At the r2SCAN level, tetragonal InMg₆LiO₈ [P4/mmm] shows a total magnetic moment of 0.00 μB/formula unit. According to r2SCAN, orthorhombic Zr₃S₄ [Cmmm] has a total magnetic moment of 0.00 μB/formula unit. At the HSE06+D3 level, monoclinic SOF₂ (thionyl difluoride) [P2₁] shows a total magnetic moment of 0.00 μB/formula unit. According to r2SCAN, hexagonal Pb₃ZnCa₅ [P6₃/mcm] has a total magnetic moment of 0.00 μB/formula unit. At the PBEsol level, cubic RhTl₂F₆ [Fm3̄m] (remark: another spin order may be lower) shows a total magnetic moment of 1.00 μB/formula unit. According to LDA, CrIr3 [Pm-3m] has a total magnetic moment of 1.03 μB/formula unit. At the HSE06 level, trigonal AlCaLiSb₂ [P3m1] shows a total magnetic moment of 0.00 μB/formula unit. At the r²SCANh level, tetragonal LaNaS₄ [P4/nbm] shows a total magnetic moment of 0.00 μB/formula unit.